DFT results

* TaPd intermetallic (R-3m, #166): HSE06 hybrid DFT unit-cell volume (hexagonal axes, 6 atoms) 98.01 Å³
* w-BN: TPSS conventional cell volume (Z = 2) 23.89 Å³, volume per atom 5.972 Å³